Calculated properties

indium hafnium sulfide (InHf4S8) (R-3m) by r²SCAN+rVV10 (remark: metallic, and in good metals electrons carry most of the heat) → ratio of bulk to shear moduli (K/G) 1.14, P-wave velocity V_P 3.24 km/s, speed of sound (transverse waves) 2.06 km/s, mean acoustic wave velocity 2.26 km/s, θ_Debye 229 K, theoretical minimum κ_L 0.47 W/(m K)
Cu2GeSe2S (Cmc21) by r²SCAN → ratio of bulk to shear moduli (K/G) 2.23, P-wave velocity V_P 4.63 km/s, speed of sound (transverse waves) 2.45 km/s, mean acoustic wave velocity 2.74 km/s, θ_Debye 299 K, theoretical minimum κ_L 0.71 W/(m K)
Ag6SeF12 (R-3) by r²SCAN (remark: metallic, and in good metals electrons carry most of the heat) → ratio of bulk to shear moduli (K/G) 6.52, P-wave velocity V_P 3.64 km/s, speed of sound (transverse waves) 1.30 km/s, mean acoustic wave velocity 1.48 km/s, θ_Debye 178 K, theoretical minimum κ_L 0.57 W/(m K)
intermetallic Sc2CoAgGa4 (Amm2) by r²SCAN (remark: metallic, and in good metals electrons carry most of the heat) → ratio of bulk to shear moduli (K/G) 1.93, P-wave velocity V_P 5.12 km/s, speed of sound (transverse waves) 2.83 km/s, mean acoustic wave velocity 3.16 km/s, θ_Debye 370 K, theoretical minimum κ_L 0.93 W/(m K)
silver tetrafluoroaurate (Fddd) by r²SCAN → ratio of bulk to shear moduli (K/G) 2.75, P-wave velocity V_P 2.82 km/s, speed of sound (transverse waves) 1.40 km/s, mean acoustic wave velocity 1.57 km/s, θ_Debye 189 K, theoretical minimum κ_L 0.51 W/(m K)
Na3NpO4(OH)2·6H2O (C2/c) by r²SCAN+rVV10 → ratio of bulk to shear moduli (K/G) 2.28, P-wave velocity V_P 4.30 km/s, speed of sound (transverse waves) 2.27 km/s, mean acoustic wave velocity 2.53 km/s, θ_Debye 361 K, theoretical minimum κ_L 1.1 W/(m K)
Mg6Sn2Si (Immm) by r²SCAN → ratio of bulk to shear moduli (K/G) 1.24, P-wave velocity V_P 5.72 km/s, speed of sound (transverse waves) 3.56 km/s, mean acoustic wave velocity 3.93 km/s, θ_Debye 404 K, theoretical minimum κ_L 0.85 W/(m K)
CoAl12 (Im-3) by r²SCAN (remark: metallic, and in good metals electrons carry most of the heat) → ratio of bulk to shear moduli (K/G) 1.85, P-wave velocity V_P 7.27 km/s, speed of sound (transverse waves) 4.07 km/s, mean acoustic wave velocity 4.53 km/s, θ_Debye 539 K, theoretical minimum κ_L 1.4 W/(m K)